{"compound": "Mo2Se3S", "space_group": "P3m1", "method": "r²SCAN+SOC", "remark": "The undoped crystal's own electrons and holes change the coefficient by 10 μV/K or more up to 10¹⁹ per cm³ at 900 K, and the second set's often at heavier doping and lower temperature too. Those values hang on the gap, and on giving electrons and holes the same relaxation time. r2SCAN usually makes a gap too narrow. HSE06 gives these bands a gap of 1.19 eV", "intrinsic σ/τ at 600 K [×10¹⁸ per Ω m s]": 0.0021, "intrinsic σ/τ at 900 K [×10¹⁸ per Ω m s]": 0.056}
{"compound": "PbFCl-type lanthanum fluorosulfide", "method": "r²SCAN+SOC", "intrinsic σ/τ at 900 K [×10¹⁸ per Ω m s]": 7.4e-05}
{"compound": "MgHg2Te3", "space_group": "#9", "method": "r²SCAN+SOC", "remark": "The undoped crystal's own electrons and holes change the coefficient by 10 μV/K or more up to 10¹⁸ per cm³ at 600 K and up to 10¹⁹ at 900 K, and the second set's often at heavier doping and lower temperature too. Those values, of which some even have their sign reversed, hang on the gap, and on giving electrons and holes the same relaxation time. r2SCAN usually makes a gap too narrow. HSE06 gives these bands a gap of 0.77 eV", "largest principal value of the undoped σ/τ tensor at 300 K [×10¹⁸ per Ω m s]": 0.00017, "largest principal value of the undoped σ/τ tensor at 600 K [×10¹⁸ per Ω m s]": 0.038, "largest principal value of the undoped σ/τ tensor at 900 K [×10¹⁸ per Ω m s]": 0.28, "undoped σ/τ along the second-best conducting axis at 300 K [×10¹⁸ per Ω m s]": 0.00016, "undoped σ/τ along the second-best conducting axis at 600 K [×10¹⁸ per Ω m s]": 0.037, "undoped σ/τ along the second-best conducting axis at 900 K [×10¹⁸ per Ω m s]": 0.28}
{"compound": "Mg2HgTe3", "space_group": "Cc", "method": "HSE06+SOC", "intrinsic σ/τ at 900 K [×10¹⁸ per Ω m s]": 6.1e-05}
{"compound": "Si2Te", "space_group": "#63", "method": "HSE06+SOC", "intrinsic σ/τ along the a axis at 300 K [×10¹⁸ per Ω m s]": 1.7, "intrinsic σ/τ along the a axis at 600 K [×10¹⁸ per Ω m s]": 6.8, "intrinsic σ/τ along the a axis at 900 K [×10¹⁸ per Ω m s]": 14, "intrinsic b-axis conductivity per unit relaxation time (σb/τ) at T = 300 K [×10¹⁸ per Ω m s]": 0.34, "intrinsic b-axis conductivity per unit relaxation time (σb/τ) at T = 600 K [×10¹⁸ per Ω m s]": 1.3, "intrinsic b-axis conductivity per unit relaxation time (σb/τ) at T = 900 K [×10¹⁸ per Ω m s]": 2.8}
{"compound": "Hg3TeSe2", "space_group": "Cc", "method": "r²SCAN+SOC", "remark": "The undoped crystal's own electrons and holes change the coefficient by 10 μV/K or more up to 10¹⁹ per cm³ at 300 K, up to 10²⁰ at 600 K and up to 10²⁰ at 900 K, and the second set's often at heavier doping and lower temperature too. Those values, of which some even have their sign reversed, hang on the gap, and on giving electrons and holes the same relaxation time. r2SCAN can close a real gap. HSE06 gives these bands a gap of 0.01 eV", "intrinsic σ/τ at 300 K [×10¹⁸ per Ω m s]": 0.78, "intrinsic σ/τ at 600 K [×10¹⁸ per Ω m s]": 2.1, "intrinsic σ/τ at 900 K [×10¹⁸ per Ω m s]": 3.8}
{"compound": "LaBiOSe2", "space_group": "#129", "method": "r²SCAN+SOC", "remark": "The undoped crystal's own electrons and holes change the coefficient by 10 μV/K or more up to 10¹⁹ per cm³ at 600 K and up to 10²⁰ at 900 K, and the second set's often at heavier doping and lower temperature too. Those values, of which some even have their sign reversed, hang on the gap, and on giving electrons and holes the same relaxation time. r2SCAN usually makes a gap too narrow. HSE06 gives these bands a gap of 0.44 eV", "intrinsic σ/τ along the a axis at 300 K [×10¹⁸ per Ω m s]": 0.018, "intrinsic σ/τ along the a axis at 600 K [×10¹⁸ per Ω m s]": 0.99, "intrinsic σ/τ along the a axis at 900 K [×10¹⁸ per Ω m s]": 4.5, "intrinsic σ/τ along c at 300 K [×10¹⁸ per Ω m s]": 2.3e-05, "intrinsic σ/τ along c at 600 K [×10¹⁸ per Ω m s]": 0.0014, "intrinsic σ/τ along c at 900 K [×10¹⁸ per Ω m s]": 0.0099}
{"compound": "BaLaAuTe2Se", "space_group": "#63", "method": "HSE06+SOC", "intrinsic σ/τ at 600 K [×10¹⁸ per Ω m s]": 7.9e-06, "intrinsic σ/τ at 900 K [×10¹⁸ per Ω m s]": 0.0012}
{"compound": "Ba8As5F", "space_group": "I-4", "method": "r²SCAN+SOC", "remark": "The undoped crystal's own electrons and holes change the coefficient by 10 μV/K or more up to 10¹⁸ per cm³ at 900 K, and the second set's often at heavier doping and lower temperature too. Those values hang on the gap, and on giving electrons and holes the same relaxation time. r2SCAN usually makes a gap too narrow. HSE06 gives these bands a gap of 1.40 eV", "intrinsic σ/τ at 600 K [×10¹⁸ per Ω m s]": 8.5e-05, "intrinsic σ/τ at 900 K [×10¹⁸ per Ω m s]": 0.0059}
{"compound": "Ga2GeSe", "space_group": "#122", "method": "HSE06+SOC", "intrinsic σ/τ at 900 K [×10¹⁸ per Ω m s]": 0.0051}
{"compound": "ZrGeTeSe3", "space_group": "#36", "method": "HSE06+SOC", "intrinsic σ/τ along the a axis at 600 K [×10¹⁸ per Ω m s]": 0.0012, "intrinsic σ/τ along the a axis at 900 K [×10¹⁸ per Ω m s]": 0.038, "intrinsic b-axis conductivity per unit relaxation time (σb/τ) at T = 600 K [×10¹⁸ per Ω m s]": 0.00081, "intrinsic b-axis conductivity per unit relaxation time (σb/τ) at T = 900 K [×10¹⁸ per Ω m s]": 0.022, "intrinsic σ/τ along c at 600 K [×10¹⁸ per Ω m s]": 0.0014, "intrinsic σ/τ along c at 900 K [×10¹⁸ per Ω m s]": 0.038}
{"compound": "HgCdSe2", "space_group": "#31", "method": "HSE06+SOC", "intrinsic σ/τ along c at 300 K [×10¹⁸ per Ω m s]": 1.9e-05, "intrinsic σ/τ along c at 600 K [×10¹⁸ per Ω m s]": 0.014, "intrinsic σ/τ along c at 900 K [×10¹⁸ per Ω m s]": 0.16}